CaMgBi$_{2}$ (P4/nmm, tetragonal) was studied in r2SCAN+rVV10, where its total spin moment equals 0.00 μB per formula unit.
Within DFT (r2SCAN), Sc$_{3}$FeAl$_{3}$Ge$_{2}$ (P$\bar{6}$2m, hexagonal) is found to have a total spin moment of 0.00 μB per formula unit.
Within r2SCAN+U, W$_{5}$O$_{12}$ (Pbcn, orthorhombic) is found to have a total spin moment of 0.00 μB per formula unit.
Within r2SCAN+rVV10, BaLa$_{5}$Te$_{8}$ (I$\bar{4}$, tetragonal) is found to have a total spin moment of 0.00 μB per formula unit.
Ti$_{3}$V$_{2}$Sb$_{3}$ (P6$_{3}$/mcm, hexagonal) was studied in DFT-PBEsol, where its total spin moment equals 0.00 μB per formula unit.
CuAl$_{3}$O$_{5}$ (C2/m, monoclinic) was studied in DFT (r2SCAN), where its total spin moment equals 0.00 μB per formula unit.
La$_{4}$CoIn (C2/m, monoclinic) was studied in r2SCAN+rVV10, where its total spin moment equals 0.00 μB per formula unit.
NaFeO(SeO$_{3}$) (P2$_{1}$/c, monoclinic) was studied in r2SCAN+U+rVV10, where its total spin moment equals 0.00 μB per formula unit.
Within HSE06+D3, TiGeBr6 (R3) is found to have a total spin moment of 0.00 μB per formula unit.
La$_{2}$CO$_{2}$ (C2/m, monoclinic) was studied in r2SCAN+rVV10, where its total spin moment equals 0.00 μB per formula unit.
CaAuSn (Imm2, orthorhombic) was studied in DFT-PBE, where its total spin moment equals 0.00 μB per formula unit.
Within r2SCAN+rVV10, PbYBiZrO6 (P-1) is found to have a total spin moment of 0.00 μB per formula unit.
Sr$_{4}$ThO$_{4}$N (I4/mmm, tetragonal) was studied in r2SCAN+rVV10, where its total spin moment equals 0.00 μB per formula unit.
Within DFT (r2SCAN), La$_{2}$PdSn$_{2}$ (C2/m, monoclinic) is found to have a total spin moment of 0.2 μB per formula unit.
Within DFT (LDA), TiMoAl$_{4}$ (Imma, orthorhombic) is found to have a total spin moment of 0.00 μB per formula unit.
MnCaCl4 (P2/m) was studied in r2SCAN+rVV10 (remark: other calculations of this phase find no net moment), where its total spin moment equals 5.00 μB per formula unit.
NaVO$_{3}$ (C2/m, monoclinic) was studied in DFT (r2SCAN), where its total spin moment equals 0.00 μB per formula unit.
Ca2NiTeO6 (P21/c) was studied in r2SCAN+U, where its total spin moment equals 0.00 μB per formula unit.
Within DFT (r2SCAN), C14 HfAl2 (P63/mmc) is found to have a total spin moment of 0.00 μB per formula unit.
Ir$_{3}$Ni$_{2}$PtCu$_{3}$ (P31m, trigonal) was studied in WC (remark: another spin order may be lower), where its total spin moment equals 1.93 μB per formula unit.
HgReO$_{4}$ (P2$_{1}$/c, monoclinic) was studied in r2SCAN+rVV10, where its total spin moment equals 0.00 μB per formula unit.
Rb3FeCo2F9 (P63/mmc) was studied in DFT (r2SCAN) (remark: another spin order may be lower), where its total spin moment equals 6.0 μB per formula unit.
La$_{9}$C$_{56}$ (C2/m, monoclinic) was studied in DFT-PBEsol, where its total spin moment equals 0.00 μB per formula unit.
TiTaN$_{2}$ (P6$_{3}$/mmc, hexagonal) was studied in DFT-PBEsol, where its total spin moment equals 0.00 μB per formula unit.